Computed values

1. Y₂Lu₂S₃O₃ [C2]: GGA-PBE unit cell volume 405.4 Å³, number of atoms in the cell 20
2. LuAgSi [P-62m]: rev-vdW-DF2 unit cell volume (9 atoms) 170.2 Å³, volume per atom 18.92 Å³
3. KNbMoO6 [P1]: r²SCAN unit cell volume (45 atoms) 615.1 Å³
4. RbNbO3 [R3m]: SevenNet-l3i5 (machine-learned potential) unit cell volume (hexagonal axes) 215.4 Å³, number of atoms in the cell 15
5. Bi₂OS₂ [P4/nmm]: PET-OMat-S+D3(BJ) (machine-learned potential) unit cell volume (Z = 2) 216.2 Å³
6. Zr2TiSiO8 [I-4m2]: PBE+U unit cell volume (24 atoms) 287.6 Å³
7. Sc₂HfTaN₄ [P6̄m2]: r²SCAN unit cell volume (Z = 1) 88.64 Å³
8. Cs2Sn2Cl5I [Amm2]: r²SCAN unit cell volume 753.2 Å³, number of formula units Z 2
9. NiPt [R3̄m]: GGA-PBEsol unit cell volume (hexagonal axes) 156.6 Å³, number of atoms in the cell 12
10. In4P3Sb [P3m1]: GFN1-xTB (tight binding) unit cell volume 226.2 Å³, number of atoms in the cell 8
11. AgNbN₂ [R3̄m]: GGA-PBE unit cell volume (hexagonal axes) 153.6 Å³, number of formula units Z 3
12. SrMn4O8 [R-3m]: r²SCAN+U unit cell volume (hexagonal axes) 534.7 Å³, number of formula units Z 3
13. strontium aluminum niobate (Sr₂AlNbO₆) [Fm3̄m]: PET-MAD-S 1.6+D3(BJ) (machine-learned potential) unit cell volume 468.2 Å³, number of formula units Z 4
14. SrFe₂O₄ [R32]: r²SCAN+U unit cell volume (hexagonal axes) 430.3 Å³, number of formula units Z 3
15. InPS₃ [Immm]: vdW-DF3-opt2 unit cell volume 467.5 Å³, number of atoms in the cell 20, volume per atom 23.37 Å³
16. quadruple perovskite GdCu₃Fe₄O₁₂: r²SCAN+U unit cell volume 402.0 Å³, number of atoms in the cell 40, volume per atom 10.05 Å³
17. Bi3InO [Pm-3m]: MACE-MPA-0 (machine-learned potential) unit cell volume (5 atoms) 130.8 Å³, volume per atom 26.16 Å³
18. inverse perovskite Sm₃InN: r²SCAN unit cell volume (Z = 1) 125.1 Å³
19. SrRh₃Zn₂ [P6/mmm]: BEEF-vdW unit cell volume (Z = 1) 110.0 Å³, volume per atom 18.34 Å³
20. Cs2N2S [C2/c]: r²SCAN+rVV10 unit cell volume 560.8 Å³, number of formula units Z 4, volume per atom 28.04 Å³
21. NaAgC₂ [P4/mmm]: PET-OMat-S (machine-learned potential) unit cell volume (4 atoms) 76.70 Å³
22. HfTi₃Zn₄ [I4/mmm]: r²SCAN unit cell volume 254.3 Å³, number of formula units Z 2
23. SrIr2Si2 [I4/mmm]: GGA-PBEsol unit cell volume 174.0 Å³, number of atoms in the cell 10, volume per atom 17.40 Å³
24. 1T-chromium diselenide: vdW-DF-cx unit cell volume (3 atoms) 58.20 Å³